DFT results

Within DFT (LDA), Zn4SSe3 [Cm] is found to have a unit cell volume (16 atoms) of 336.3 Å³. Within DFT-r2SCAN, Cs2ClBr [P4/mmm] is found to have a unit cell volume (4 atoms) of 184.5 Å³ and a volume per atom of 46.12 Å³. Within vdW-DF-C09, C3Hf4N5Zr4 [#8] is found to have a unit cell volume of 385.4 Å³ and a number of formula units Z of 2. Within r2SCAN+D4, I3IrTe6 [#167] is found to have a unit cell volume (hexagonal axes, Z = 6) of 2100 Å³. Within MACE-MPA-0 (machine-learned potential), I4PbTl2 [#12] is found to have a unit cell volume (14 atoms) of 641.5 Å³. W [Im-3m] was studied in DFT-PBE, where its unit cell volume (2 atoms) equals 32.28 Å³. Within DFT-PBEsol, Pb4SSe3 [P4/mmm] is found to have a unit cell volume (8 atoms) of 222.2 Å³. Within r2SCAN+rVV10, S2Se4Sn2Zr [#164] is found to have a unit cell volume (9 atoms) of 224.3 Å³. Within Tersoff (force field), β-BeO is found to have a unit cell volume (8 atoms) of 63.46 Å³ and a volume per atom of 7.933 Å³. Within DFT-r2SCAN, Ca2O10RbTa3 [#14] is found to have a unit cell volume (32 atoms) of 447.4 Å³ and a volume per atom of 13.98 Å³. NiSiV [#216] was studied in WC, where its unit cell volume equals 160.7 Å³ and its number of formula units Z equals 4. Within HSE03, ScAgCd2 [Fm-3m] is found to have a unit cell volume of 321.8 Å³ and a number of atoms in the cell of 16.